Zn3Pt2Zr (P6/mmm)
functional: DFT-r2SCAN
DOS(EF) (with SOC): 0.53 per eV per atom
atomisation energy per atom including spin-orbit effects: 4.06 eV atom⁻¹

LiGeBO4 (I-4), O vacancy
functional: r2SCAN with HSE06 band edges
remark: further charges may be stable
ZPL energy for electron capture by the +1 charge state: 3.94 eV
average phonon energy for electron capture in charge state +1: 75 meV
peak emission energy Eem for electron capture at charge +1 (if radiative): 2.55 eV

GaCd2CuSe4 (I-42m), calculated at 300 K
functional: r2SCAN+rVV10
intragrain lattice thermal conductivity along a for a grain size of 100 nm: 2.1 W/(m·K)
phonon thermal conductivity in the b direction inside one 100 nm grain: 2.1 W/(m·K)
κL along c in a single 100 nm grain: 1.6 W/(m·K)

Rb2CuBr3Cl (Immm)
functional: r2SCAN+U+rVV10
4p orbital population per Rb atom (occupied states): 6.0
occupied Rb 4p band center relative to the Fermi level: -9.66 eV
3d orbital population per Cu atom (occupied states): 9.5
occupied Cu 3d band center relative to the Fermi level: -3.40 eV
4p orbital population per Br atom (occupied states): 5.6
occupied Br 4p band center relative to the Fermi level: -1.81 eV

amorphous N47Mo36Si17
functional: DFT-r2SCAN
remark: a learned potential made the glass; this method failed its lab check
κ_total(600 K): 3.56 W/(m·K)

PbCsPS4 (Pnma)
functional: r2SCAN+rVV10
C11: 40.8 GPa
C12: 13.9 GPa
C13: 16.2 GPa
C22: 50.0 GPa
C23: 7.5 GPa
C33: 25.6 GPa

monolayer HfS2 on Fe(110)
functional: r2SCAN+rVV10
unrelaxed work of separation W_sep: 1.619 J/m2
interface distance d: 1.954 Å
contact work function: 5.041 eV
sheet-induced vacuum level shift: 0.004 eV

Ti4NiTe8 (C2/m)
functional: r2SCAN+rVV10
DOS(EF) (with SOC): 0.40 per eV per atom

Ca2BaF (Fd-3m)
functional: r2SCAN+rVV10
mean Bader basin volume V_Bader of Ba: 43.8 Å3
mean Bader basin volume V_Bader of Ca: 46.2 Å3
mean Bader basin volume V_Bader of F: 16.5 Å3

PdK2Se2 (Immm)
functional: evGW0@r2SCAN
calculated min. direct gap: 2.991 eV

MnAgTe2 (P1)
functional: r2SCAN+rVV10
calculated energy gap: 0.0 eV

Cu2B2SeS3 (C2), holes
functional: HSE06 + SOC
maximum power factor per unit relaxation time (PF/τ) at 300 K: 11 ×10¹⁰ W/(m K² s)
maximum power factor per unit relaxation time (PF/τ) at 600 K: 36 ×10¹⁰ W/(m K² s)
maximum power factor per unit relaxation time (PF/τ) at 900 K: 55 ×10¹⁰ W/(m K² s)

cubic MgO2, calculated at 600 K
functional: DFT-r2SCAN
lattice heat conductivity: 18 W/(m·K)
lattice thermal conductivity κ_pure of isotopically pure material: 18 W/(m·K)
phonon thermal conductivity for a grain size of 100 nm: 14 W/(m·K)
lattice thermal diffusivity: 4.5 mm²/s
volumetric specific heat at constant volume: 3.99 MJ/(m³ K)
heat-capacity-weighted mean anharmonic linewidth relative to frequency (%): 2.6

LaKTeSe (R3m)
functional: r2SCAN+rVV10
distance to the convex hull: 11 meV per atom
cohesive energy: 4.50 eV atom⁻¹
ρ: 4.57 g/cc
spin-orbit-corrected formation energy per atom: -1.907 eV atom⁻¹

CrS2 (P-3m1)
functional: rev-vdW-DF2
mean density of states in a window of roughly ±0.2 eV centred on EF: 0.675 states/eV per atom
Fermi-surface average of vF: 2.688 10⁵ m/s
spin polarization near the Fermi level: 85.61 %
highest spin magnetic moment among all atomic sites: 2.300 μ_B

Rh(001) on BeAl2O4(100) (olivine structure)
functional: r2SCAN+rVV10 with HSE06 band edges
n-type SBH: 5.37 eV